Computed values

[rev-vdW-DF2] CsCl-type CsBr (Pm3̄m): net magnetic moment = 0.00 μB per formula unit
[r2SCAN+U] Co₃(BO₃)(PO₄) (Cm): total magnetic moment = 0.00 μB per formula unit
[LDA] Co₂Ni (P4/nmm) (remark: another spin order may be lower): total spin moment per formula unit = 3.69 μB
[r2SCAN+rVV10] B₃Se₂S₃I₄ (P2/m): net moment = 0.00 μB/formula unit
[PBEsol] trirutile NiTa₂O₆ (remark: other calculations of this phase find no net moment): total spin moment = 2.00 μB/formula unit
[PBEsol] Fe3Co4Ge2 (P-3m1): total magnetic moment = 12.49 μB/formula unit
[r2SCAN] SrIr₂O₄ (Pnma): net moment = 0.00 μB/formula unit
[r2SCAN] NaYBr₄ (P2/c): net magnetic moment per formula unit = 0.00 μB
[r2SCAN+rVV10] Sr₄LaAsSe₄ (I4/mmm): net moment = 0.00 μB/formula unit
[r2SCAN] Nb₂O₃ (P4): total spin moment = 0.00 μB per formula unit
[r2SCAN] Mn₃FePd₄ (P2/m) (remark: another spin order may be lower): net moment per formula unit = 16.90 μB
[r2SCAN] ThNCl (P4/nmm): magnetic moment per formula unit = 0.00 μB
[r2SCAN] austinite CaZn(AsO₄)(OH): net magnetic moment = 0.00 μB/formula unit
[PBEsol] Ti4Al2Bi (P4/nmm): total spin moment per formula unit = 0.00 μB
[HSE06] Mg₂GaPN₄ (Pmn2₁): total spin moment = 0.00 μB per formula unit
[MS-B86bl] CoPd4Ga5 (P4/mmm) (remark: another spin order may be lower): total spin moment = 0.91 μB/formula unit
[r2SCAN] Th₂NiC (Cmcm): total magnetic moment = 0.00 μB per formula unit
[r2SCAN] Cs₂RbPuO₅ (Immm): total magnetic moment = 0.00 μB per formula unit
[PBE] Co₂CuAg (P3m1) (remark: another spin order may be lower): magnetic moment per formula unit = 3.35 μB
[HSE06+D3(BJ)] CuAgTe₄O₁₀ (P1̄): net moment = 0.00 μB per formula unit
[PBEsol] Mn₄Ru₂SiGe (P4̄m2) (remark: doubtful; another spin order may be lower): magnetic moment per formula unit = 4.03 μB
[r2SCAN+rVV10] BeAl₂GeAs₄ (I4̄): net magnetic moment = 0.00 μB/formula unit
[r2SCAN+D4] (SBrF₂)(BF₄) (P1̄): net magnetic moment = 0.00 μB/formula unit
[r2SCAN+rVV10] CdAl₄Sb₄S (R3m): magnetic moment = 0.00 μB per formula unit
[r2SCAN+U] AgNiF3 (Pnma): magnetic moment = 0.00 μB per formula unit
[r2SCAN+U+rVV10] Na₅TiCl₈ (Cmmm): net magnetic moment per formula unit = 1.00 μB
[r2SCAN] W₃Mn₂Al (P3̄m1): total spin moment = 4.9 μB per formula unit
[r2SCAN+SOC] marcasite CoN₂: net magnetic moment = 0.58 μB/formula unit
[HSE06] Cu₄Mg₄NiO₉ (C2/m): magnetic moment = 0.00 μB/formula unit
[r2SCAN] ZrTiCoSi2 (I-4m2) (remark: another spin order may be lower): total magnetic moment = 1.6 μB/formula unit
[r2SCAN+rVV10] Dy₅Se₄ (R3̄m) (remark: 4f moments left out): net moment = 0.00 μB per formula unit
[r2SCAN+rVV10] VI3 (Cmcm): total magnetic moment = 0.00 μB/formula unit